Computed values

Task: estimate the GGA-PBEsol result for IrCo2PdGa4 (R-3m).
Answer: conventional cell volume (hexagonal axes) 309.9 Å³, number of formula units Z 3 and volume per atom 12.91 Å³

Task: estimate the GGA-PBEsol result for cubic CdHg3S4 (P-43m).
Answer: cell volume V 202.8 Å³ and number of formula units Z 1

Task: estimate the PET-OMat-S (machine-learned potential) result for SrCa3Si8 (C222).
Answer: unit-cell volume 515.4 Å³ and number of atoms in the cell 24

Q: What does GGA-PBEsol give for orthorhombic Ga3AlBAs5 (Imm2)?
A: The cell volume (Z = 2) is 415.7 Å³ and the volume per atom is 20.78 Å³.